Calculated properties

Ca₃InZn₂ (Cmmm, #65) / DFT (r2SCAN) / hull distance: 45 meV atom⁻¹ / cohesion energy: 2.28 eV atom⁻¹ / electronic density of states at the Fermi level N(EF): 0.55 per eV per atom / bare Sommerfeld coefficient: 7.74 mJ/(mol K²) / density ρ: 3.93 g/cm^3
InSn₄ (Immm, #71) / DFT (r2SCAN) / hull distance: 193 meV atom⁻¹ / cohesion energy: 2.90 eV atom⁻¹ / electronic density of states at the Fermi level N(EF): 0.44 per eV per atom / bare Sommerfeld coefficient: 5.15 mJ/(mol K²) / density ρ: 7.18 g/cm^3 / energy of formation including the spin-orbit interaction: 0.198 eV atom⁻¹
As₂BaCeNi₂ (P3̄m1, #164) / DFT (r2SCAN) / hull distance: 24 meV atom⁻¹ / cohesion energy: 4.51 eV atom⁻¹ / electronic density of states at the Fermi level N(EF): 0.40 per eV per atom / bare Sommerfeld coefficient: 5.70 mJ/(mol K²) / density ρ: 7.08 g/cm^3
MnNi₅Rh₂ (Pbam, #55) / DFT (r2SCAN) / hull distance: 49 meV atom⁻¹ / cohesion energy: 4.73 eV atom⁻¹ / electronic density of states at the Fermi level N(EF): 1.04 per eV per atom / bare Sommerfeld coefficient: 19.52 mJ/(mol K²) / density ρ: 9.70 g/cm^3
Bi2CuIrO8 (Cmmm) / DFT (r2SCAN) / hull distance: 90 meV atom⁻¹ / cohesion energy: 4.04 eV atom⁻¹ / electronic density of states at the Fermi level N(EF): 0.18 per eV per atom / bare Sommerfeld coefficient: 5.2 mJ/(mol K²) / density ρ: 8.94 g/cm^3 / energy of formation including the spin-orbit interaction: -0.777 eV atom⁻¹
AlB₄Mo₃ (Pmmm, #47) / DFT (r2SCAN) / hull distance: 38 meV atom⁻¹ / cohesion energy: 6.10 eV atom⁻¹ / electronic density of states at the Fermi level N(EF): 0.33 per eV per atom / bare Sommerfeld coefficient: 6.16 mJ/(mol K²) / density ρ: 7.32 g/cm^3
YRuRhGa2 (I-4m2) / DFT (r2SCAN) / hull distance: 24 meV atom⁻¹ / cohesion energy: 5.00 eV atom⁻¹ / electronic density of states at the Fermi level N(EF): 0.25 per eV per atom / bare Sommerfeld coefficient: 2.90 mJ/(mol K²) / density ρ: 8.08 g/cm^3
La₅PtZn₂ (Pbam, #55) / DFT (r2SCAN) / hull distance: 58 meV atom⁻¹ / cohesion energy: 4.00 eV atom⁻¹ / electronic density of states at the Fermi level N(EF): 0.90 per eV per atom / bare Sommerfeld coefficient: 17.04 mJ/(mol K²) / density ρ: 7.30 g/cm^3 / energy of formation including the spin-orbit interaction: -0.459 eV atom⁻¹
BiIrO4 (P21/c) / DFT (r2SCAN) / hull distance: 28 meV atom⁻¹ / cohesion energy: 4.48 eV atom⁻¹ / electronic density of states at the Fermi level N(EF): 0.44 per eV per atom / bare Sommerfeld coefficient: 6.24 mJ/(mol K²) / density ρ: 10.2 g/cm^3 / energy of formation including the spin-orbit interaction: -0.958 eV atom⁻¹
Sr5Pd2Zn5 (C2/m) / DFT (r2SCAN) / hull distance: 39 meV atom⁻¹ / cohesion energy: 2.40 eV atom⁻¹ / electronic density of states at the Fermi level N(EF): 0.56 per eV per atom / bare Sommerfeld coefficient: 15.8 mJ/(mol K²) / density ρ: 4.92 g/cm^3
Co₃Mo₄ (P6/mmm, #191) / DFT (r2SCAN) / hull distance: 121 meV atom⁻¹ / cohesion energy: 5.12 eV atom⁻¹ / electronic density of states at the Fermi level N(EF): 0.72 per eV per atom / bare Sommerfeld coefficient: 11.83 mJ/(mol K²) / density ρ: 9.89 g/cm^3
BaGe₂LiPd₂ (P3̄m1, #164) / DFT (r2SCAN) / hull distance: 0.0 meV atom⁻¹ / cohesion energy: 3.97 eV atom⁻¹ / electronic density of states at the Fermi level N(EF): 0.42 per eV per atom / bare Sommerfeld coefficient: 6.00 mJ/(mol K²) / density ρ: 6.71 g/cm^3